Simulation summary

Compound & Symmetry & Functional & Bare Drude plasma energy [eV] & Minimum unscreened plasma energy over polarizations [eV] & Lowest bulk plasmon energy [eV] & α$_{s}$ (opaque sample) [%] & VLT (10 nm film) [%] & Width of the hyperbolic region [eV] \\
\hline
Hf$_{3}$Ga$_{4}$ & Cmcm & DFT (r2SCAN) & 3.59 & 3.51 & 16.00 & 48 & 24 & 0.00 \\